First-principles data

DFT-PBEsol gives Cd3Nb [Pm-3m] a unit cell volume of 75.89 Å³ and a number of atoms in the cell of 4.
r2SCAN+rVV10 predicts that CdNi2Sr [R-3m] has a unit cell volume (hexagonal axes) of 252.3 Å³ and a number of formula units Z of 3.
DFT (LDA) gives GaFeMnAs [P21] a unit cell volume of 98.27 Å³, a number of atoms in the cell of 8 and a volume per atom of 12.28 Å³.
DFT (r2SCAN) gives Ga3Fe3Mn2 [Pmmm] a unit cell volume of 103.5 Å³ and a number of formula units Z of 1.
DFT (r2SCAN) gives BiSb [R3m] a volume of the conventional unit cell (hexagonal axes) of 204.6 Å³ and a number of formula units Z of 3.
r2SCAN+rVV10 predicts that Sr2AlSbO6 [Fm-3m] has a volume of the conventional unit cell of 465.6 Å³ and a number of atoms in the cell of 40.
DFT-PBEsol predicts that PbHfO3 [I4/mcm] has a cell volume V (20 atoms) of 273.0 Å³ and a volume per atom of 13.65 Å³.
DFT-PBEsol gives Ni9Ti2Zr4 [Cm] a cell volume (Z = 2) of 415.6 Å³.